First-principles data

crystal; space group; system; functional; remark; result
C4H5LiO2; C2/c, no. 15; n-type conduction; r2SCAN + spin-orbit coupling; The electrons are so heavy that they may hop rather than move in bands, which the calculation assumes; "Seebeck coefficient at 900 K (doping 1e+18 per cm³) -795 μV/K; Seebeck coefficient at 900 K (doping 1e+19 per cm³) -597 μV/K; Seebeck coefficient at 900 K (doping 1e+20 per cm³) -398 μV/K; Seebeck coefficient at 900 K (doping 1e+21 per cm³) -194 μV/K"
MoLa6O12; R-3, no. 148; n-type conduction; HSE06 + spin-orbit coupling; The electrons are so heavy that they may hop rather than move in bands, which the calculation assumes; "Seebeck coefficient at 900 K (doping 1e+18 per cm³) -802 μV/K; Seebeck coefficient at 900 K (doping 1e+19 per cm³) -603 μV/K; Seebeck coefficient at 900 K (doping 1e+20 per cm³) -404 μV/K; Seebeck coefficient at 900 K (doping 1e+21 per cm³) -202 μV/K"
LiAlCl4; P21/c; holes; r2SCAN + spin-orbit coupling; The holes are so heavy that they may hop rather than move in bands, which the calculation assumes; "Seebeck coefficient at 900 K (doping 1e+18 per cm³) 866 μV/K; Seebeck coefficient at 900 K (doping 1e+19 per cm³) 668 μV/K; Seebeck coefficient at 900 K (doping 1e+20 per cm³) 470 μV/K; Seebeck coefficient at 900 K (doping 1e+21 per cm³) 271 μV/K"
GeTa2O6; Cc, no. 9; n-type conduction; HSE06 + spin-orbit coupling; -; "Seebeck coefficient at 900 K (doping 1e+18 per cm³) -787 μV/K; Seebeck coefficient at 900 K (doping 1e+19 per cm³) -589 μV/K; Seebeck coefficient at 900 K (doping 1e+20 per cm³) -390 μV/K; Seebeck coefficient at 900 K (doping 1e+21 per cm³) -191 μV/K"
anti-Ruddlesden-Popper Sr4P2O; -; n-type conduction; r2SCAN + spin-orbit coupling; -; "Seebeck coefficient at 900 K (doping 1e+18 per cm³) -512 μV/K; Seebeck coefficient at 900 K (doping 1e+19 per cm³) -316 μV/K; Seebeck coefficient at 900 K (doping 1e+20 per cm³) -141 μV/K"